rock-salt titanium nitride (Fm-3m, cubic); PBE; unit cell volume (Z = 4) 76.91 Å³; volume per atom 9.614 Å³
HfCuGa (P63/mmc); r²SCAN; unit cell volume 95.52 Å³; number of atoms in the cell 6
Mo3V3Nb2 (Pmm2, orthorhombic); PET-OMat-S (machine-learned potential); unit cell volume 124.2 Å³; number of atoms in the cell 8; volume per atom 15.52 Å³
ZrScN2 (P4/mmm); PBE; unit cell volume 46.84 Å³; number of formula units Z 1